Compound, Symmetry, Functional, Result
AsClFeO2, P21/m, r²SCAN+U, m_e* 13.00 m_e
Al2Ca2MgO12Si3, P-1, DFT-r2SCAN, "r2SCAN phonon thermal conductivity in the a direction at 300 K from Boltzmann transport theory 5.98 W/(m K); b-axis κ_l at T = 300 K obtained by solving the BTE with the r²SCAN functional 6.98 W/(m K); κ_L along c at 300 K (r2SCAN-BTE) 6.68 W/(m K); phonon mean-free-path at a normalised accumulated thermal conductivity of 0.5 at 300 K (Peierls–Boltzmann equation, r²SCAN) 37.5 nm; average LTC at 300 K excluding isotope scattering, from r2SCAN Boltzmann transport calculations 6.67 W/(m K); fractional four-phonon contribution to the inverse lifetime of heat-carrying phonons at 300 K from Boltzmann transport theory at the r2SCAN level 5.1 %"